Simulation summary

1. MoCr3Al2C2 [P3m1]: PBEsol cell volume V 91.03 Å³, number of formula units Z 1